First-principles data

Task: estimate the HSE06 result for a Ge substitutional on Al in Al₂₈.₅₇Mg₁₄.₂₉O₅₇.₁₄ glass (mean of the individual site values) (remark: this method failed its lab check; a learned potential made the glass).
Answer: trap level E_t − E_v (1+/0) 4.06 eV, trap depth E_c − E_t (1+/0) 1.11 eV, trap level E_t − E_v (0/1−) 3.11 eV, trap depth E_c − E_t (0/1−) 2.07 eV, trap level E_t − E_v (1+/1−) 3.59 eV and trap depth E_c − E_t (1+/1−) 1.59 eV

Q: What does HSE06 give for a Zr substitutional on Y in Y₂TeSe₂ [Immm, #71] (remark: further charges may be stable)?
A: The trap level E_t − E_v (1+/0) is 1.76 eV and the trap depth E_c − E_t (1+/0) is 0.38 eV.

Q: What does DD-RSH-CAM give for an O vacancy in La₂SiO₅ [C2/c, #15] (Wyck. 4e, frac. coords [0, 0.25, 0.25]) (remark: further charges may be stable)?
A: The trap level E_t − E_v (2+/1+) is 4.80 eV, the trap depth E_c − E_t (2+/1+) is 2.50 eV, the trap level E_t − E_v (1+/0) is 5.20 eV and the trap depth E_c − E_t (1+/0) is 2.09 eV.

Q: What does HSE06 give for a F substitutional on O in NbO₂ (niobium oxide) [P2₁/c, #14] (Wyck. 4e, frac. coords [0.4, 0.2, 0.61]) (remark: further charges may be stable)?
A: The trap level E_t − E_v (1+/0) is 1.17 eV and the trap depth E_c − E_t (1+/0) is 0.01 eV.

Q: What does HSE06 give for an O vacancy in ordered Hf₀.₅Ti₀.₅O₂ [P2/c, #13] (4g (0.24, 0.08, 0.59)) (remark: further charges may be stable)?
A: The trap level E_t − E_v (2+/1+) is 3.60 eV, the trap depth E_c − E_t (2+/1+) is 1.23 eV and the trap level E_t − E_v (1+/0) is 4.38 eV.

Q: What does r2SCAN with HSE06 band edges give for a Cr substitutional on Pd in BaPd(PO₄)₂ [C2/m, #12] (remark: further charges may be stable)?
A: The trap level E_t − E_v (1+/0) is 0.90 eV, the trap depth E_c − E_t (1+/0) is 1.70 eV, the trap level E_t − E_v (0/1−) is 1.91 eV and the trap depth E_c − E_t (0/1−) is 0.69 eV.

Task: estimate the HSE06 result for Ta vacancy in BaTa2O6 [P-31m].
Answer: trap level E_t − E_v (4−/5−) 3.36 eV and trap depth E_c − E_t (4−/5−) 2.57 eV

Task: estimate the r2SCAN with HSE06 band edges result for a Be substitutional on Sn in rutile SnO₂ [P4₂/mnm, #136].
Answer: trap level E_t − E_v (2+/1+) 0.80 eV, trap depth E_c − E_t (2+/1+) 2.04 eV, trap level E_t − E_v (1−/2−) 1.78 eV and trap depth E_c − E_t (1−/2−) 1.05 eV